Calculated properties

Q: What does DFT-r2SCAN give for orthorhombic Sc2Ir2B (space group Pnma, #62)?
A: The energy of formation is -0.8 eV per atom.

Task: estimate the DFT-r2SCAN result for monoclinic Lu3MgZrN5 (space group Cm, #8).
Answer: energy of formation -1.9 eV per atom

Task: estimate the RPBE result for ferberite (FeWO4) (space group P2/c, #13).
Answer: energy of formation -1.6 eV per atom
Measurements on it find a formation enthalpy of -1154.8 kJ/mol (ferberite, 298.15 K).

Q: What does DFT-r2SCAN give for ScAlGe3O9 (space group P-1)?
A: The energy of formation is -2.4 eV per atom.

Q: What does DFT-r2SCAN give for tetragonal LiAl7 (space group P4/mmm, #123)?
A: The energy of formation is 0.0 eV per atom.

Q: What does DFT-PBEsol give for tetragonal Au2CuP (space group P4/mmm, #123)?
A: The energy of formation is 0.2 eV per atom.

Q: What does GAM give for tetragonal Sc2ZnAl (space group P4/mmm, #123)?
A: The energy of formation is -0.3 eV per atom.

Q: What does vdW-DF3-opt2 give for orthorhombic Cs2CuNbSe4 (space group Fddd, #70)?
A: The energy of formation is -1.0 eV per atom.

Task: estimate the SevenNet-l3i5 (machine-learned potential) result for hexagonal ErCuGe (space group P63mc, #186).
Answer: energy of formation -0.7 eV per atom

Task: estimate the DFT-r2SCAN result for tetragonal SrCa2YPd (space group P4/mmm, #123).
Answer: energy of formation -0.3 eV per atom

Q: What does DFT-r2SCAN give for tetragonal Sc5Mg2Pd2Ag (space group P4/mbm, #127)?
A: The energy of formation is -0.4 eV per atom.

Q: What does DFT-PBEsol give for tetragonal DyCuZnAl2 (space group I4mm, #107)?
A: The energy of formation is -0.4 eV per atom.

Q: What does DFT-r2SCAN give for Mg2Cu2BiSb (space group P-4m2)?
A: The energy of formation is -0.2 eV per atom.

Task: estimate the DFT-r2SCAN result for rhombohedral Ti3VS6 (space group R-3, #148).
Answer: energy of formation -1.6 eV per atom

Task: estimate the DFT-PBEsol result for orthorhombic Mg4LaZn (space group Pmma, #51).
Answer: energy of formation -0.1 eV per atom

Q: What does DFT-r2SCAN give for Y8FeIn3 (space group P63mc)?
A: The energy of formation is -0.4 eV per atom.